DFT results

trigonal GaIn2Sb3 (space group P3m1) was studied in PBEsol, where its unit cell volume equals 195.8 Å³ and its number of atoms in the cell equals 6.
tetragonal potassium tetraperoxovanadate (space group I-42m) was studied in r²SCAN+rVV10, where its unit cell volume (24 atoms) equals 331.9 Å³ and its volume per atom equals 13.83 Å³.
tetragonal RuTa4 (space group I4/m) was studied in r2SCAN, where its unit cell volume (10 atoms) equals 170.1 Å³ and its volume per atom equals 17.01 Å³.
hcp strontium (space group P63/mmc) was studied in PET-OMAD-S (machine-learned potential), where its unit cell volume equals 104.2 Å³ and its number of atoms in the cell equals 2.
Fe2Co3Ni3 (space group P-4m2) was studied in PBE, where its unit cell volume (Z = 1) equals 88.63 Å³.
tetragonal BIn3N2P2 (space group P-4m2) was studied in BEEF-vdW, where its unit cell volume equals 138.6 Å³, its number of atoms in the cell equals 8 and its volume per atom equals 17.33 Å³.
Within r²SCAN+U, Cu2NiO2 (space group C2/c) is found to have a unit cell volume (20 atoms) of 250.8 Å³.
Within MACE-MPA-0 (machine-learned potential), rhombohedral PbSeSnTe (space group R3m) is found to have a unit cell volume (hexagonal axes) of 380.6 Å³ and a number of formula units Z of 3.
Within r2SCAN, rhombohedral NaO6OsSrTc (space group R3) is found to have a unit cell volume (hexagonal axes) of 352.2 Å³ and a number of atoms in the cell of 30.
Within r²SCAN+rVV10, Rb4PaNp3S8 (space group R-3m) is found to have a unit cell volume (hexagonal axes) of 1348 Å³ and a number of formula units Z of 3.
Within r2SCAN, tetragonal AmCo2 (space group I41/amd) is found to have a unit cell volume (12 atoms) of 214.0 Å³ and a volume per atom of 17.83 Å³.
Within r²SCAN+U, monoclinic BaF7GaMn (space group C2/c) is found to have a unit cell volume of 1067 Å³ and a number of atoms in the cell of 80.
tetragonal MgMn4N5 (space group I4/m) was studied in r2SCAN, where its unit cell volume equals 183.8 Å³, its number of formula units Z equals 2 and its volume per atom equals 9.190 Å³.
Within r2SCAN, tetragonal CGa5 (space group I-4m2) is found to have a unit cell volume (12 atoms) of 196.1 Å³.
Within HSE06, cubic AgCl6FrKLa (space group F-43m) is found to have a unit cell volume (40 atoms) of 1339 Å³.
Zr5VSb3 (space group P63/mcm) was studied in PBE, where its unit cell volume (18 atoms) equals 381.2 Å³.